Simulation summary

tetragonal dipotassium tetrachloroplatinate in P4/mmm / PET-OMat-S+D3(BJ) (machine-learned potential) / conventional cell volume (Z = 1): 200.4 Å³
tetragonal In2AsSb in P-4m2 / revPBE+D3(BJ) / cell volume V: 125.8 Å³ / number of formula units Z: 1 / volume per atom: 31.45 Å³
hexagonal CaCdZn10 in P6/mmm / PET-OMAD-S (machine-learned potential) / unit-cell volume (Z = 1): 196.5 Å³
cubic RbK2P in Fm-3m / r²SCAN+rVV10 / unit cell volume: 495.4 Å³ / number of atoms in the cell: 16 / volume per atom: 30.96 Å³
HfTiS4 in P-4m2 / revPBE / cell volume: 119.1 Å³ / number of formula units Z: 1
cubic SrLa3Al4O12 in Im-3m / r²SCAN / unit cell volume (Z = 2): 435.2 Å³
PbCl2-type barium dichloride / GGA-PBEsol / volume of the conventional unit cell (Z = 4): 341.6 Å³ / volume per atom: 28.47 Å³
scheelite-type yttrium(III) phosphate / r²SCAN / unit cell volume: 259.9 Å³ / number of atoms in the cell: 24 / volume per atom: 10.83 Å³
trigonal La8Ti7TcSb8O48 in P312 / r²SCANh / conventional cell volume (72 atoms): 977.0 Å³
monoclinic Sc3SiSe2 in C2/c / r²SCAN / unit cell volume (Z = 4): 491.8 Å³
monoclinic SnSi7 in Cm / GGA-PBEsol / unit cell volume: 345.1 Å³ / number of atoms in the cell: 16
monoclinic Hg2SSe in Cm / PET-OMAD-S (machine-learned potential) / unit cell volume: 432.1 Å³ / number of formula units Z: 4